First-principles data

Q: What does r²SCAN give for the (101) surface of Rh3Sn4 (space group Pnma)?
A: The work function is 4.36 eV.

Task: estimate the r²SCAN result for a neutral missing Hg atom (site 2 of 4) in monoclinic Hg$_{4}$ZnSe$_{2}$Te$_{3}$ (space group Cm, monoclinic) (cell size N$_{atoms}$ = 30).
Answer: mean outward shift of the defect site's first shell of neighbours -0.316 Å and largest shift of a host atom 0.350 Å

Q: What does r²SCAN give for CdO (space group I4/m)?
A: The hole mass (in the ab plane) is 2.1 m_e and the hole mass (along c) is 1.3 m_e.

Q: What does r2SCAN with spin–orbit coupling give for monoclinic CsIn$_{5}$S$_{8}$ (space group C2/m, monoclinic)?
A: The valence spin splitting is 0.00 meV, the valence spin splitting coefficient α is 0.00 eV Å, the conduction spin splitting is 0.00 meV and the conduction spin splitting coefficient α is 0.00 eV Å.

Measurements on Lu2SiO5 (monoclinic C2/c) find an optical gap of 6.19 eV (single crystal, 298 K, Ce-doped, (31-1) plate, linear extrapolation of absorption edge, optical transmission).
Q: What does DD-RSH-CAM give for Lu2SiO5 (space group C2/c)?
A: The calculated smallest direct gap is 7.932 eV.

Q: What does r²SCAN give for monoclinic Pd$_{6}$CuGa$_{5}$ (space group P2/m, monoclinic)?
A: The nearest neighbours (Pd–Ga) is 2.60 Å and the nearest neighbours (Pd–Cu) is 2.68 Å.

Task: estimate the r2SCAN with spin–orbit coupling result for mobile holes (h⁺) in orthorhombic perovskite strontium tin oxide (space group Pnma, orthorhombic).
Answer: Seebeck coefficient at 600 K (doping 1e+18 per cm³) 772 μV/K, Seebeck coefficient at 600 K (doping 1e+19 per cm³) 574 μV/K, Seebeck coefficient at 600 K (doping 1e+20 per cm³) 377 μV/K and Seebeck coefficient at 600 K (doping 1e+21 per cm³) 189 μV/K

Task: estimate the HSE result for CaV4O6 (space group Cmcm).
Answer: calculated band gap 0.41 eV

Q: What does r²SCAN give for the (100) facet of monoclinic CaGa$_{4}$O$_{7}$ (space group C2/c, monoclinic) (top layer half a layer of CaO, then 2 O)?
A: The surface energy is 1.13 J/m².

Task: estimate the r²SCAN result for Dion–Jacobson layered perovskite CsBa$_{2}$Ta$_{3}$O$_{10}$.
Answer: distance to the next valence band 0.00 eV

Q: What does r²SCAN give for MnFeCoSb (space group F-43m)?
A: The colour CIELAB (L*) is 76, the colour CIELAB (a*) is -4, the colour CIELAB (b*) is -5 and the colour CIELAB (C*) is 6.

Task: estimate the r²SCAN result for tetragonal Ba$_{2}$PaZrO$_{6}$ (space group P4/mmm, tetragonal).
Answer: magnetisation 0.057 T and spin polarisation at Fermi level 89 %

Task: estimate the r2SCAN+rVV10 result for the (40$\bar{1}$) facet of monoclinic AgCuZrTe$_{3}$ (space group C2/m, monoclinic) (top layer Te, then Cu and Te, from the bulk band edges).
Answer: surface ionization energy 4.86 eV

Task: estimate the r²SCAN result for monoclinic MgNiSi$_{2}$ (space group P2$_{1}$/m, monoclinic).
Answer: states at the Fermi level per eV per atom of its element (Ni 3d) 0.35 and states at the Fermi level per eV per atom of its element (Si 3p) 0.28

Q: What does r2SCAN with HSE06 band edges give for N on O's site in Li2W2O7 (space group P-1) (site 2i at 0.05 0.11 0.63, in the growth that favours it most)?
A: The formation energy with Fermi level at valence band top (charge +3) is -0.17 eV, the formation energy with Fermi level at valence band top (charge +2) is 0.40 eV, the formation energy with Fermi level at valence band top (charge +1) is 1.73 eV, the formation energy with Fermi level at valence band top (charge 0) is 3.29 eV and the formation energy with Fermi level at valence band top (charge -1) is 5.63 eV.

Q: What does r²SCAN give for orthorhombic RhPdGe (space group Pnma, orthorhombic)?
A: The plasma frequency is 3.71 eV, the rms Fermi velocity is 4.06 ×10⁵ m/s, the resistivity times mean free path is 15.7 ×10⁻¹⁶ Ω m², the lowest plasma frequency is 2.63 eV, the highest plasma frequency is 4.65 eV and the resistivity times mean free path along best axis is 10.7 ×10⁻¹⁶ Ω m².

Q: What does HSE06 with spin–orbit coupling give for n-type carriers in trigonal Sr$_{3}$Ga$_{3}$Ge$_{2}$SbO$_{14}$ (space group P321, trigonal)?
A: The Seebeck coefficient at 300 K (doping 1e+18 per cm³) is -372 μV/K, the Seebeck coefficient at 300 K (doping 1e+19 per cm³) is -184 μV/K and the Seebeck coefficient at 300 K (doping 1e+20 per cm³) is -54 μV/K.

Task: estimate the r2SCAN+rVV10 result for amorphous Si15Se85 (remark: a learned potential made the glass).
Answer: density 3.789 g/cm³, Young's modulus 11.345 GPa, mean coordination 2.300, mean bond length 2.324 Å and formation energy -0.135 eV/atom

Task: estimate the HSE result for monoclinic potassium dioxodithiomolybdate (space group C2/c, monoclinic).
Answer: electronic permittivity 3.41, refractive index 1.85, birefringence 0.320, reflectance below the gap 0.088 and electronic polarisability 16.7 Å³ per formula unit

Task: estimate the r²SCAN result for VNi3Pt12 (space group P4/mmm).
Answer: states at the Fermi level 1.16 per eV per atom

Experimentally, BiMg2VO6 (Cmcm) has a density of 5.093 g/cm³ (single crystal, calculated from X-ray cell, single-crystal X-ray diffraction).
Q: What does r2SCAN+rVV10 give for BiMg2VO6 (space group Pnma)?
A: The density is 5.16 g/cm³, the energy above competing phases is 6 meV/atom and the cohesive energy is 5.34 eV/atom.

Task: estimate the r²SCAN result for Ga-1212 (Sr$_{2}$YCu$_{2}$GaO$_{7}$).
Answer: elastic constant (C11) 186 GPa, elastic constant (C12) 74.6 GPa, elastic constant (C13) 69.0 GPa, elastic constant (C22) 239 GPa, elastic constant (C23) 86.9 GPa and elastic constant (C33) 265 GPa

Task: estimate the r2SCAN+rVV10 result for monoclinic RbFeSeS (space group C2/m, monoclinic).
Answer: mean Bader basin volume (Rb) 28.4 Å³, mean Bader basin volume (Fe) 12.0 Å³, mean Bader basin volume (Se) 36.6 Å³ and mean Bader basin volume (S) 32.4 Å³

Task: estimate the HSE result for K2Cd2TeSe2 (space group C2/m).
Answer: calculated least direct gap 1.14 eV, calculated band gap with spin-orbit coupling 1.06 eV and calculated least direct gap with spin-orbit coupling 1.09 eV